Crystal & Space group & Method & Result \\
\hline
RbLiI$_{2}$O$_{6}$ & Pm, monoclinic & SevenNet-l3i5 (machine-learned potential) & volume of the conventional unit cell 206.2 Å³; number of formula units Z 1 \\
SiGeC$_{3}$ & Cm, monoclinic & GFN1-xTB (tight binding) & conventional cell volume 211.6 Å³; number of formula units Z 4 \\
CaFeOS & P2$_{1}$, monoclinic & HSE & cell volume V 143.0 Å³; number of atoms in the cell 8; volume per atom 17.87 Å³ \\
Na$_{6}$OTe$_{2}$ & Fm$\bar{3}$m, cubic & GGA-PBEsol & unit cell volume 883.2 Å³; number of formula units Z 4 \\
In$_{2}$AlGaP$_{3}$As & Cm, monoclinic & GGA-PBEsol & volume of the conventional unit cell (16 atoms) 373.1 Å³; volume per atom 23.32 Å³ \\
PtTeSe & P2/m, monoclinic & HSE06+D3(BJ) & unit cell volume (Z = 2) 127.3 Å³; volume per atom 21.22 Å³ \\
Ge$_{2}$TeO$_{6}$ & P$\bar{3}$1m, trigonal & r²SCAN & unit cell volume 98.55 Å³; number of formula units Z 1; volume per atom 10.95 Å³ \\
RbAt & Fm$\bar{3}$m, cubic & r²SCAN+rVV10 & cell volume V 416.7 Å³; number of formula units Z 4; volume per atom 52.09 Å³ \\